Calculated properties

compound & space group & functional & unscreened Drude plasma energy [eV] & smallest eigenvalue of the unscreened plasma frequency tensor [eV] & lowest bulk plasmon energy [eV] & negative of the ratio of the real to the imaginary part of the permittivity at 633 nm & fraction of incident sunlight absorbed by an opaque specimen [%] & visible light transmittance of a 10 nm film [%] \\
\hline
LiMg$_3$Zn & Cmcm & DFT (r2SCAN) & 5.91 & 5.59 & 11.12 & 0.76 & 25 & 13 \\